{"compound": "Au2O3", "space_group": "Fdd2", "system": "C on O's site, site 16b at 0.02 0.33 0.13, in equilibrium with the phases into which the crystal would decompose", "method": "r²SCAN with HSE06 band edges", "remark": "further charges may be stable", "defect formation energy ΔHD,q (q = 0, EF = EV) [eV]": 6.80, "defect formation energy ΔHD,q (q = -1, EF = EV) [eV]": 8.88}
{"compound": "La2Pd3ZnSi4", "space_group": "P-4m2", "method": "r²SCAN", "remark": "metallic, and in good metals electrons carry most of the heat", "bulk-to-shear modulus ratio": 2.09, "longitudinal sound velocity vL [km s⁻¹]": 5.31, "transverse elastic wave velocity vt [km s⁻¹]": 2.87, "mean sound velocity vm [km s⁻¹]": 3.21, "ΘD [K]": 362, "κph,min [W/m·K]": 0.88}